Computed values

Compound; Space group; Method; Result
Sc₃PdGa₅; P6̄2m, hexagonal; r²SCAN; "bare intraband plasma frequency ħω_p 2.60 eV; minimum unscreened ħω_p over polarizations 2.35 eV; lowest bulk plasmon energy 14.69 eV; solar-weighted absorptance of an optically thick sample 46 %; fraction of daylight transmitted by a 10-nm-thick film 18 %; hyperbolic spectral bandwidth Δ(ħω) 0.00 eV"
YPd4Ga2; P42/mnm; r²SCAN; "bare intraband plasma frequency ħω_p 4.20 eV; minimum unscreened ħω_p over polarizations 3.62 eV; lowest bulk plasmon energy 13.07 eV; plasmonic quality factor −ε_1/ε_2 at 633 nm 0.39; solar-weighted absorptance of an optically thick sample 37 %; fraction of daylight transmitted by a 10-nm-thick film 26 %"